With optB86b-vdW, we obtain for trigonal CHPO (P3m1) a magnetic moment per atom of 0.00 μB/atom.